Calculated properties

With r²SCAN+D4, we obtain for GeSb2Se4 (R3m) a cell volume (hexagonal axes) of 548.9 Å³ and a number of atoms in the cell of 21.

Calculations on AsPO5 (P212121) with r²SCAN+rVV10 yield a unit cell volume (28 atoms) of 311.9 Å³.

With r²SCAN+rVV10, we obtain for Ge3C3Sb2 (P-3m1) a conventional cell volume (16 atoms) of 356.8 Å³ and a volume per atom of 22.30 Å³.

With r2SCAN meta-GGA, we obtain for K2CdAu2(CN)6 (C2/m) a cell volume (Z = 2) of 685.4 Å³.

Calculations on Hf2IrPdSi2 (Pmc21) with r2SCAN meta-GGA yield a volume of the conventional unit cell (Z = 2) of 190.0 Å³.

With r2SCAN meta-GGA, we obtain for TaSi4C4Sn (P3m1) a cell volume of 129.1 Å³, a number of formula units Z of 1 and a volume per atom of 12.91 Å³.

With PET-OMAD-S (machine-learned potential), we obtain for Sc6AlGaN8 (C2) a volume of the conventional unit cell of 339.4 Å³, a number of atoms in the cell of 32 and a volume per atom of 10.61 Å³.

With r²SCAN+D3(BJ)-ATM, we obtain for Zn5SSe4 (I-4m2) a unit cell volume of 436.6 Å³, a number of atoms in the cell of 20 and a volume per atom of 21.83 Å³.